formula & space group & method & result \\
\hline
InGa2As3 & Imm2 & SevenNet-0 (machine-learned potential) & unit-cell volume 307.7 Å³; number of atoms in the cell 12; volume per atom 25.64 Å³ \\
Rb2CoS2 & Ibam & r2SCAN+rVV10 & unit-cell volume (20 atoms) 551.6 Å³; volume per atom 27.58 Å³ \\
W2NiBP2 & C2/m & DFT-PBE & unit-cell volume (Z = 4) 316.3 Å³ \\
Cs3RbS2 & P-4m2 & r2SCAN+D3(BJ) & unit-cell volume 257.4 Å³; number of formula units Z 1 \\